{"compound": "TaV5Nb", "space_group": "P-1, triclinic", "system": "at a pressure of 5 GPa", "method": "PET-OMat-S (machine-learned potential)", "volume [Å³ per atom]": 14.5}
{"compound": "Rb2ZnSnTe4", "space_group": "I-42m", "method": "hybrid DFT (HSE06)", "volume [Å³ per atom]": 36.4}
{"compound": "AlxV1−xSb (x = 0.933)", "space_group": "F-43m, cubic", "system": "statistically disordered mixed crystal", "method": "r2SCAN+rVV10", "volume [Å³ per atom]": 29.2}
{"compound": "1T-VCl2", "method": "r2SCAN+U+rVV10", "volume [Å³ per atom]": 21.5}
{"compound": "Zr2O3", "space_group": "Pnma, orthorhombic", "method": "DFT (r2SCAN)", "volume [Å³ per atom]": 11.2}
{"compound": "B6P", "space_group": "R-3m, rhombohedral", "method": "DFT (LDA)", "volume [Å³ per atom]": 8.5}
{"compound": "C16H48Ge4Tl2P2", "space_group": "P-1, triclinic", "method": "r2SCAN+D3(BJ)", "remark": "doubtful: the cell isn't fully relaxed", "volume [Å³ per atom]": 10.2}
{"compound": "Hf4PN3", "space_group": "P63/mmc", "method": "DFT (r2SCAN)", "volume [Å³ per atom]": 13.0}
{"compound": "AuSbO", "space_group": "P21/m", "system": "no spin", "method": "r2SCAN+rVV10", "volume [Å³ per atom]": 18.4}
{"compound": "monoclinic AlNbO4", "space_group": "C2/m, monoclinic", "method": "DFT (PBEsol)", "volume [Å³ per atom]": 11.8}
{"compound": "Fe5Co6Si", "space_group": "Immm, orthorhombic", "method": "DFT (r2SCAN)", "volume [Å³ per atom]": 11.3}
{"compound": "Ag4RuO5", "space_group": "P-1, triclinic", "method": "hybrid DFT (HSE06)", "volume [Å³ per atom]": 14.4}